Calculated properties

DFT-HSE06 predicts that Si on Ge's site next to Si on Ge's site in rutile GeO2 in P42/mnm has a binding energy (positive if they attract) (Fermi level at the valence band's top) of -0.03 eV, a binding energy (positive if they attract) (Fermi level at mid-gap) of -0.03 eV, a binding energy (positive if they attract) (Fermi level at the conduction band's bottom) of -0.03 eV and a binding energy (positive if they attract) (between neutral defects) of -0.03 eV. DFT-HSE06 gives C on N's site next to a vacancy of B in BN in F-43m (remark: C_N–v_B can rearrange into a lower defect) a binding energy (positive if they attract) (Fermi level at mid-gap) of 0.58 eV and a binding energy (positive if they attract) (between neutral defects) of 2.14 eV. DFT-r2SCAN predicts that the As-B pair (As_N–B_Ga) in wurtzite gallium(III) nitride has a binding energy (positive if they attract) (As_N(+1) + B_Ga(+1) → As_N–B_Ga(+2)) of 1.27 eV, a binding energy (positive if they attract) (As_N(+1) + B_Ga(0) → As_N–B_Ga(+1)) of 1.07 eV and a binding energy (positive if they attract) (As_N(0) + B_Ga(0) → As_N–B_Ga(0)) of 0.91 eV. PBE0 gives the La-W pair (La_Zr–W_Hf) in ordered Hf0.5Zr0.5O2 in No. 7 (ordered alloy) (remark: La_Zr–W_Hf(-7) may not be converged; some electrons of La_Zr–W_Hf(-7) may be the host's own; the host may rearrange around La_Zr–W_Hf(-7); some electrons of W_Hf(-6) may be the host's own; W_Hf(-6) may not be converged; the host may rearrange around W_Hf(-6)) a binding energy (positive if they attract) (La_Zr(-1) + W_Hf(-6) → La_Zr–W_Hf(-7)) of -0.24 eV. DFT-r2SCAN predicts that the La-F pair (La_Hf–F_i) in monoclinic hafnium dioxide in No. 14 (remark: F_i can rearrange into a lower defect) has a binding energy (positive if they attract) (La_Hf(-1) + F_i(-1) → La_Hf–F_i(-2)) of 0.56 eV. DFT-r2SCAN gives the B-P pair (B_Si–P_Si) in zinc-blende Si0.5Ge0.5 (ordered alloy) (remark: B_Si–P_Si(0) can rearrange into a lower defect; B_Si(-1) can rearrange into a lower defect; P_Si(+1) can rearrange into a lower defect) a binding energy (positive if they attract) (B_Si(-1) + P_Si(+1) → B_Si–P_Si(0)) of 0.30 eV. DFT-HSE06 gives the H-H pair (H_i–H_i) in 4H-silicon carbide a binding energy (positive if they attract) (Fermi level at the valence band's top) of -0.24 eV, a binding energy (positive if they attract) (Fermi level at mid-gap) of 1.36 eV, a binding energy (positive if they attract) (Fermi level at the conduction band's bottom) of -0.32 eV and a binding energy (positive if they attract) (between neutral defects) of 2.90 eV. DFT-HSE06 gives Al on Zn's site next to Cl on Se's site in zinc-blende ZnSe in F-43m (remark: the host may rearrange around Al_Zn–Cl_Se(0)) a binding energy (positive if they attract) (Al_Zn(+1) + Cl_Se(+1) + 2 e⁻ → Al_Zn–Cl_Se(0)) of 0.19 eV. DFT-HSE06 predicts that the C-F pair (C_O–F_O) in bixbyite indium sesquioxide in No. 206 has a binding energy (positive if they attract) (Fermi level at the conduction band's bottom) of 0.27 eV and a binding energy (positive if they attract) (between neutral defects) of 0.16 eV. PBE0 predicts that the La-Ti pair (La_Zr–Ti_Zr) in monoclinic zirconium oxide (remark: the host may rearrange around La_Zr–Ti_Zr(+1)) has a binding energy (positive if they attract) (La_Zr(0) + Ti_Zr(+1) → La_Zr–Ti_Zr(+1)) of 0.57 eV. DFT-HSE06 predicts that the C-vacancy pair (C_Ge–V_Ge) in diamond-cubic germanium has a binding energy (positive if they attract) (Fermi level at the valence band's top) of 0.16 eV, a binding energy (positive if they attract) (Fermi level at mid-gap) of 0.10 eV, a binding energy (positive if they attract) (Fermi level at the conduction band's bottom) of 0.00 eV and a binding energy (positive if they attract) (between neutral defects) of 0.16 eV. DFT-r2SCAN predicts that the C-O pair (C_Si–O_i) in silicon-I has a binding energy (positive if they attract) (C_Si(0) + O_i(0) → C_Si–O_i(0)) of 0.57 eV. DFT-HSE06 predicts that N on O's site next to a vacancy of Zn in InGaZnO4 in P2/m (an ordered alloy) (remark: N_O–v_Zn(+2) can rearrange into a lower defect; the host may rearrange around N_O–v_Zn(+2); N_O–v_Zn can rearrange into a lower defect; N_O(+4) may not be converged) has a binding energy (positive if they attract) (N_O(+4) + v_Zn(-2) → N_O–v_Zn(+2)) of 4.58 eV. DFT-HSE06 gives the F-H pair (F_O–H_i) in rock-salt magnesia a binding energy (positive if they attract) (Fermi level at the valence band's top) of -0.38 eV, a binding energy (positive if they attract) (Fermi level at mid-gap) of -0.38 eV, a binding energy (positive if they attract) (Fermi level at the conduction band's bottom) of 1.90 eV and a binding energy (positive if they attract) (between neutral defects) of 4.27 eV. DFT-HSE06 gives Al on Ti's site next to a vacancy of O in rutile TiO2 in P42/mnm (remark: sensitive to the host's soft mode) a binding energy (positive if they attract) (Fermi level at the host's own trapped hole's level) of 0.11 eV, a binding energy (positive if they attract) (Fermi level at mid-gap) of 0.15 eV, a binding energy (positive if they attract) (Fermi level at the host's own trapped electron's level) of -0.08 eV and a binding energy (positive if they attract) (between neutral defects) of 2.88 eV. PBE0 gives the F-F pair (F_O–F_O) in β-gallia a binding energy (positive if they attract) (F_O(+1) + F_O(+1) → F_O–F_O(+2)) of -0.26 eV.